DFT results

| Formula | Space group | System | Theory | Result |
|---|---|---|---|---|
| B19 IrW | - | under uniaxial strain of +1.2% in the [001] direction | DFT-PBEsol | density of states within about 0.2 eV of the Fermi level 0.638 states/eV per atom; energy relative to the unstrained cell 3.428 meV/atom; uniaxial stress, positive in tension 6.183 GPa |
| monoclinic PdIrSi2 | No. 11 | - | DFT (r2SCAN) | density of states within about 0.2 eV of the Fermi level 0.215 states/eV per atom; shear modulus (Hill average) 90.82 GPa; Young's modulus (Hill average) 235.5 GPa; Poisson's ratio (Hill average) 0.296; longitudinal speed of sound in a polycrystal 5.582 km/s; transverse speed of sound in a polycrystal 3.003 km/s |
| orthorhombic NdTe3 | No. 63 | - | r2SCAN+SOC | density of states within about 0.2 eV of the Fermi level 0.312 states/eV per atom; largest spin moment on one atom 2.741 μB; largest orbital moment on one atom, in size 0.579 μB |
| hexagonal Ru3Nb | No. 194 | - | hybrid DFT (HSE06) | density of states within about 0.2 eV of the Fermi level 0.893 states/eV per atom |
| tetragonal WMo5 | No. 123 | with the lattice vectors of Ta5W | hybrid DFT (HSE06) | density of states within about 0.2 eV of the Fermi level 0.478 states/eV per atom |